Simulation summary

According to PBEsol+DMFT, the (11-20) surface of Ir3Co (R-3m) (4.0 Å film) has an electronic heat capacity coefficient of 29.376 mJ/(mol K²).
According to DFT (r2SCAN), Ta2V3Ir (P63/mmc) has an E_hull of 0.0 meV/atom, a cohesive energy of 6.61 eV per atom, a density of states at the Fermi level of 0.82 per eV per atom, a γ_band of 11.64 mJ/(mol K²), a theoretical density of 13.01 g/cm³ and a formation energy per atom including spin-orbit coupling of -0.448 eV per atom.